Simulation summary

With PET-OMat-S (machine-learned potential), we obtain for Ag2GeS2Se (Cmc21) an average volume per atom of 24 Å³ per atom.
With r2SCAN, we obtain for Pd4Au5Ga (C2/m) a Fermi-level DOS including spin-orbit effects of 0.29 per eV per atom.
With r2SCAN, we obtain for tetragonal AgMg7 (I4/mmm, No. 139) an unscreened intraband plasma energy of 7.68 eV, a lowest plasmon energy of 10.49 eV, a −ε1/ε2 at 633 nm of 3.2, a solar absorptance of an opaque sample of 11 %, a daylight transmittance of a 10 nm film of 25 % and a bandwidth of hyperbolic dispersion of 0.00 eV.
Calculations on the P21/c Ca3WO6(001)/Pnma CuSbS2(001) interface with r²SCAN+rVV10 yield an interface separation energy of 0.83 J m-2, a smallest cross-interface atomic separation of 1.93 Å and a dipole potential step across the interface of -1.32 eV.
Calculations on monoclinic Mo2BiRbO8 (P21/c, No. 14) with r2SCAN yield a mean Bader atomic volume of rubidium of 25.5 Å3, a mean Bader atomic volume of bismuth of 16.8 Å3, a mean Bader atomic volume of molybdenum of 10.1 Å3 and a mean Bader atomic volume of oxygen of 15.4 Å3.
With r2SCAN, we obtain for orthorhombic FeCoS3 (Cmc21, No. 36) a ρλ along the worst axis of 530 ×10⁻¹⁶ Ω m².
Calculations on tetragonal Al2AsBi (I-42d, No. 122) with PBEsol yield a calculated Eg^dir of 0.626 eV.
Calculations on a native arsenic interstitial (As_{i}) in monoclinic GeAs2O4 (P21/c, No. 14) with DD-RSH-CAM yield an E(+3/+2) - E_VBM of 1.26 eV, an E_CBM - E(+3/+2) of 3.74 eV, an acceptor ionization energy (0/-1) of 2.31 eV, an E_CBM - E(0/-1) of 2.69 eV, an E(-1/-3) - E_VBM of 3.35 eV and an E_CBM - E(-1/-3) of 1.65 eV.
With r²SCAN+rVV10 shifted to the HSE06 gap, we obtain for orthorhombic UPb2LiS5 (Cmc21, No. 36) a calculated excess of the optical onset over the energy gap of 0.48 eV, a direct absorption onset at α = 10 μm⁻¹ of 2.66 eV, a 589 nm absorption coefficient due to k-conserving transitions of 1.1 per μm and an ideal solar cell efficiency for a 0.5 μm thick absorber with direct absorption only of 18.6 %.
With derived from AMSET without the carriers' screening of phonons (r²SCAN's bands fitted to HSE06's, with spin-orbit coupling), and from the phonons' Boltzmann equation (r²SCAN), we obtain for CuAuWTe4 (P-42c) (temperature: 300) a p-type zT_max at 600 K with κ_lat extrapolated from 300 K of 0.87.
With r²SCAN shifted to the HSE06 gap, we obtain for cubic RhCuRb2F6 (Fm-3m, No. 225) a long-wavelength refractive index of 2.44, a high-frequency dielectric constant of 5.94, an index of refraction at 589 nm of 4.55, a direct absorption onset at α = 1 μm⁻¹ of 1.90 eV, a calculated excess of the optical onset over the energy gap of 0.26 eV and a direct absorption onset at α = 10 μm⁻¹ of 1.93 eV.
Experimentally, CoSb3 (Im-3) has a band gap of 0.04 eV (from Shubnikov-de Haas data, p-type). Calculations on cubic CoSb3 (Im-3, No. 204) (on the r2SCAN structure) with PBEsol-1/2 yield a calculated band-gap energy of 0.2 eV.
With r2SCAN, we obtain for cubic InIr6La12 (Im-3, No. 204) an electric field gradient Vzz at La of -8.56 ×10²¹ V/m², a La quadrupolar coupling constant CQ (absolute value) of 42.6 MHz, a maximum lanthanum nuclear quadrupole resonance (NQR) frequency of 8.53 MHz and an electric field gradient Vzz at In of 0.00 ×10²¹ V/m².
Calculations on the (100) surface plane of monoclinic MnCuO2 (C2/m, No. 12) with r2SCAN yield a surface IP of 5.1 eV.
Calculations on rhombohedral GaInPSb (R3m, No. 160) with r²SCAN+SOC yield an electronic density of states near the Fermi level (within about 0.2 eV) of 0.049 states/eV per atom.
Calculations on monoclinic Ba6Te3SeS2 (C2/m, No. 12) (at 300 K) with r²SCAN+rVV10 yield a phonon frequency below which 50% of the heat is carried of 38 cm⁻¹ and a phonon frequency below which 90% of the heat is carried of 81 cm⁻¹.